- TaNO [I4$_1$md]: DFT (LDA) calculated band gap 1.4 eV; vs expt.: TaNO (P21/c): band gap 2.29 eV
- antiferroelectric orthorhombic PbHfO$_3$: r2SCAN+D3 energy of formation -2.8 eV/atom
- AuI [P4$_2$/ncm]: r2SCAN+rVV10 hole mass (in the ab plane) 0.42 m_e, hole mass (along c) 3.2 m_e
- SbS$_2$ [C2/m]: rVV10 lowest optical phonon at the zone centre (negative if imaginary) 33.26 cm⁻¹
- V2Ni6Pd [C2/m]: DFT (r2SCAN) net moment 0.0 μB/atom
- Co2AlSi, (110) film, about 8 Å thick (on the ordered crystal's own axes): PBEsol+DMFT largest lasting moment of a d shell in the paramagnet 0.316 μB, largest instantaneous moment of a d shell 1.376 μB, mass enhancement of the quasiparticles 1.536
- LaPt2Al5 [Immm]: DFT (r2SCAN) energy of formation -1.0 eV/atom
- Zr$_3$Ta$_2$Ti$_3$Si$_8$ [Pm], neutral vacancy on the Ti sublattice (site 3 of 3), 32-atom cell: DFT (r2SCAN) density of states within about 0.4 eV of the Fermi level 0.410 states/eV per atom
- Mn3C2 [R-3c]: DFT (r2SCAN) energy of formation 0.0 eV/atom
- BaCaP [P4/nmm]: DFT (r2SCAN) volume 30 Å³/atom
- AgRhTe$_4$ [P2/m]: r2SCAN+rVV10 unscreened plasma energy of free electrons 2.97 eV, least unscreened plasma energy over polarisations 1.51 eV, lowest plasmon 17.50 eV, sunlight absorbed by an opaque piece 43 %, daylight through a 10 nm film 23 %, width of hyperbolic range 0.00 eV
- PbHg$_3$SeTe$_3$ [R3m]: PBE0 calculated band gap 0.8 eV